triclinic CuClI in No. 2 by r2SCAN+D3(BJ) => distance from chlorine to the furthest atom in its first coordination sphere 2.310 angstrom